Formula & Symmetry & Case & Method & Remark & Result \\
\hline
V$_2$MoO$_8$(010) deposited on GaAs(110) & - & - & r2SCAN+rVV10 & - & shortest film–substrate distance 1.82 Å \\
In$_{0.5}$Al$_{0.1875}$Ga$_{0.3125}$P/AlAs, (001) orientation, at the in-plane lattice constant of GaAs & - & - & HSE06+SOC & - & ΔE$_c$ (AlAs relative to In$_{0.5}$Al$_{0.1875}$Ga$_{0.3125}$P) -0.151 eV; ΔE$_v$ (In$_{0.5}$Al$_{0.1875}$Ga$_{0.3125}$P relative to AlAs) -0.038 eV; calculated band gap E$_g$ of In$_{0.5}$Al$_{0.1875}$Ga$_{0.3125}$P 2.160 eV; calculated band gap E$_g$ of AlAs 1.971 eV \\
AlGaN$_2$(10$\bar{1}$0) with an YSn$_3$ overlayer & - & - & DFT (r2SCAN) & - & interfacial energy 0.53 J/m² \\
Mn$_3$Li$_2$SbO$_8$ & P$\bar{1}$ & - & r2SCAN+U & - & magnetization M 0.29 Bohr magnetons per atom \\
LiFeAs (lithium iron arsenide) & P4/nmm & - & DFT (r2SCAN) & - & Li RMS displacement per axis at 298 K 0.141 Å; Fe RMS displacement per axis at 298 K 0.086 Å; As RMS displacement per axis at 298 K 0.087 Å \\
Cu$_2$Sr$_4$O$_7$ & P2$_1$/c & copper-on-strontium antisite defect, position 4e, fractional coordinates 0.29, 0.22, 0.21, with the crystal's decomposition phases as atomic reservoirs & r2SCAN with HSE06 band edges & - & E$_f$(q = 0, E$_F$ = E$_{VBM}$) 1.83 eV \\
CaGeSeO$_6$ & P$\bar{3}$1c & - & DFT (r2SCAN) & - & number of 2p electrons per oxygen atom in filled states 5.0; O 2p-band center vs. VBM (occupied states) -2.19 eV \\
MoAl$_6$Lu$_{17}$O$_{36}$ & P1 & (1$\bar{1}$0) surface & DFT (r2SCAN) & may be polar & specific surface energy 1.63 J/m² \\